formula  symmetry  functional  electronic specific heat coefficient γ calculated with r2SCAN [mJ/(mol K²)]
ThAuSi  P-6m2  r²SCAN with the coupling to phonons  11.59
Rh3Nd3Si  C2/m  r²SCAN with the coupling to phonons  11.35
Pt2SrB2C  I4/mmm  r²SCAN with the coupling to phonons  2.26
GaPtSm  Pnma  r²SCAN with the coupling to phonons  6.15
Nb6Zr  R-3  r²SCAN with the coupling to phonons  77.59
Ni3PtSi4  P21/m  r²SCAN with the coupling to phonons  6.59
TiZrHf2N4  R-3m  r²SCAN with the coupling to phonons  11.74
Pt2RhBa6  Pnnm  r²SCAN with the coupling to phonons  14.91